DFT results

Crystal	Space group	System	Theory	Remark	Result
WS₂	#187	nitrogen-for-sulfur substitution, Wyckoff site 2h, x = 1/3, y = 2/3, z = 0.08, optimal growth conditions for forming this defect	r2SCAN+rVV10 with HSE06 band edges	further charges may be stable	formation energy (E_F = E_g/2) 0.91 eV
Ca6Sn2NF	Fm-3m	holes	r2SCAN with spin–orbit coupling	The undoped crystal's own electrons and holes change the coefficient by 10 μV/K or more up to 10¹⁸ per cm³ at 600 K and up to 10¹⁹ at 900 K, and the second set's often at heavier doping and lower temperature too. Those values hang on the gap, and on giving electrons and holes the same relaxation time. r2SCAN usually makes a gap too narrow. HSE06 gives these bands a gap of 0.51 eV	maximum power factor per unit relaxation time (PF/τ) for Seebeck magnitudes ≥ 100 μV/K at 300 K 3.7 ×10¹⁰ W/(m K² s); maximum power factor per unit relaxation time (PF/τ) for Seebeck magnitudes ≥ 100 μV/K at 600 K 14 ×10¹⁰ W/(m K² s); maximum power factor per unit relaxation time (PF/τ) for Seebeck magnitudes ≥ 100 μV/K at 900 K 35 ×10¹⁰ W/(m K² s)
ScMgAuZn	#216	-	r2SCAN	metallic, and in good metals electrons carry most of the heat	B/G ratio 2.33; longitudinal acoustic velocity 4.30 km/s; v_t 2.24 km/s; v_m 2.51 km/s; Debye temperature 286 K; minimum lattice thermal conductivity 0.72 W m⁻¹ K⁻¹
Ca₅PbTe₆	#12	-	r2SCAN+rVV10	-	band center ε_5p − E_VBM of occupied Te states -1.48 eV
Cs₃AcTh₂Te₆	#12	-	r2SCAN+rVV10	-	shortest Th–Te bond length 3.18 Å; shortest Ac–Te bond length 3.32 Å; shortest Cs–Te bond length 3.70 Å
AgSbF₆	#132	-	HSE06	-	calculated energy gap 3.70 eV
Mg3CdO4	Pmn21	at 300 K	r2SCAN	-	percentage ratio of third-order to harmonic forces under classical thermal sampling 19; percentage contribution of four-phonon processes to the scattering of heat-carrying phonons 6; coherence contribution to lattice thermal conductivity in percent 1
Mg₃Pd₂Zn₄	#12	-	r2SCAN	-	unscreened free-electron (Drude) plasma energy 6.21 eV; minimum principal-axis bare plasma energy ħω_p,min 4.65 eV; first (lowest) plasmon energy 12.41 eV; plasmonic figure of merit −ε′/ε″ at 633 nm 0.89; α_s (opaque sample) 26 %; visible light transmittance of a 10 nm film 26 %
C₉H₆O₂	#2	-	r2SCAN+rVV10	-	elastic stiffness constant C45 -3.8 GPa; elastic stiffness constant C46 2.3 GPa; elastic stiffness constant C56 1.2 GPa
Na₄ScRh₃O₈	#166	-	r2SCAN	-	average Bader charge of Na 0.87 e; average Bader charge of Sc 2.06 e; average Bader charge of Rh 1.28 e; average Bader charge of O -1.17 e
Nb₂PtSe₄S₂	#12	-	r2SCAN+rVV10	-	Pt 5d electron count per atom (filled states) 8.6; Pt 5d-band center vs. E_F (occupied states) -3.51 eV; Nb 4d electron count per atom (filled states) 4.0; Se 4p electron count per atom (filled states) 4.3; Se 4p-band center vs. E_F (occupied states) -3.20 eV; S 3p electron count per atom (filled states) 4.4
Ga₄GeO₄	#82	-	SevenNet-l3i5 (machine-learned potential)	-	compression modulus 66 GPa
Cu3TeS2	C2/m	(20-1) surface	r2SCAN	-	γ_surf 0.29 J m-2
TaNb₂Mo₃	#38	(0 1 0) face, 4.8-Å-thick slab	r2SCAN+SOC	-	average DOS within approximately ±0.2 eV of the Fermi level 0.840 states/eV per atom
NiCu	P3m1	at 8 GPa	PBEsol	-	V/N 10.4 Å³ per atom
ferroelectric orthorhombic HfO₂	-	arsenic-for-oxygen substitution, position 4a, x/a = 0.13, y/b = 0.43, z/c = 0.36	r2SCAN with HSE06 band edges	further charges may be stable	luminescence band width at 300 K for capture of a hole by the defect with charge -1 0.60 eV
SrRh₂Ga₂	#70	mobile electrons	HSE06 with spin–orbit coupling	-	Seebeck coefficient α for a doping density of 1e+18/cm³ at 300 K -126 μV K⁻¹; Seebeck coefficient α for a doping density of 1e+19/cm³ at 300 K -271 μV K⁻¹; Seebeck coefficient α for a doping density of 1e+20/cm³ at 300 K -178 μV K⁻¹; Seebeck coefficient α for a doping density of 1e+21/cm³ at 300 K -83 μV K⁻¹
Sr₆Ru₃O₁₄	#143	-	PBEsol+U	without LO-TO splitting	highest phonon wavenumber at q = 0 (without LO–TO splitting) 795 cm⁻¹
CaV₂O₆	#12	antisite vanadium on the calcium sublattice, under the most favorable growth conditions for the defect	r2SCAN with HSE06 band edges	-	formation energy (E_F = E_g/2) -0.17 eV
LuAu₄	#139	-	r2SCAN	-	elastic constant C33 171.7 GPa; elastic constant C44 41.50 GPa; Hill-averaged Poisson ratio 0.390; polycrystalline longitudinal elastic wave velocity v_l 3.186 km/s; aggregate shear-wave velocity V_S 1.355 km/s; Θ_D (elastic) 168.5 K
Y₂N	#166	-	r2SCAN+rVV10	-	logarithmic volume derivative of the magnetic moment 1.84; incompressibility K 81.0 GPa
Ca2Ni2In	Cmmm	-	r2SCAN	-	Ca 3d partial density of states at the Fermi level per eV per Ca atom 0.26; Ni 3d partial density of states at the Fermi level per eV per Ni atom 0.77; In 5s partial density of states at the Fermi level per eV per In atom 0.051; In 5p partial density of states at the Fermi level per eV per In atom 0.67
RbK₂H₂F	#139	biaxial ε_∥ = -0.75%, (001) plane	r2SCAN	-	a-axis lattice constant 3.959 Å; cell length c 16.92 Å; crystal density 2.312 g/cm3; mean nearest-neighbour distance 2.789 Å; shortest bond length from K to its first coordination sphere 2.776 Å; maximum distance from K to its first-shell neighbors 2.812 Å
Sr₄PtO₆	#167	-	r2SCAN	-	ion-clamped dielectric constant 4.25; ionic dielectric constant ε_ion 9.72; RI 2.06; birefringence magnitude 0.058; sub-bandgap reflectance 0.120; electronic polarizability α_e 20.3 Å³ per formula unit
C₁₆H₁₄F₂O₃S	#1	-	r2SCAN+rVV10	-	calculated minimum direct band gap 2.97 eV
Ca₃TeO₆	#146	-	HSE06	-	calculated minimum direct band gap 5.56 eV; calculated E_gap with SO coupling 5.26 eV; calculated smallest direct gap including spin–orbit coupling (SOC) 5.56 eV
Ta3N5	Cmcm	-	r2SCAN	-	phonon free energy F_ph(50 K) 74 meV atom⁻¹; phonon free energy F_ph(100 K) 73 meV atom⁻¹; phonon free energy F_ph(200 K) 64 meV atom⁻¹; phonon free energy F_ph(298 K) 48 meV atom⁻¹; phonon free energy F_ph(600 K) -36 meV atom⁻¹; phonon free energy F_ph(1000 K) -201 meV atom⁻¹
ordered HgSe₀.₄Te₀.₆	#160	-	optB88-vdW	-	calculated energy gap 0.00 eV
BiAtBr₄	#15	-	r2SCAN+rVV10	-	band center ε_4p − E_VBM of occupied Br states -2.31 eV
Yb₂Te₅O₁₃	#2	-	r2SCAN+rVV10	One compound that might be among its lowest competing phases, Yb3Te4O11 (structure by analogy, space group P-1, with 36 atoms in its primitive cell), went uncalculated, so the energy above the hull may be too low	ΔE_hull 1 meV atom⁻¹
ZnPdGaO4	C2/m	-	r2SCAN	-	Zn 3d partial density of states at the Fermi level per eV per Zn atom 0.002; Pd 4d partial density of states at the Fermi level per eV per Pd atom 0.10; Ga 4s partial density of states at the Fermi level per eV per Ga atom 0.00; Ga 4p partial density of states at the Fermi level per eV per Ga atom 0.003; O 2p partial density of states at the Fermi level per eV per O atom 0.029
ZnO	#186	oxygen vacancy, 2b position, fractional coordinates 1/3, 2/3, 0.29	HSE06	further charges may be stable	(0/2+) defect level above the top of the valence band 1.49 eV; (0/2+) defect level below the bottom of the conduction band 0.95 eV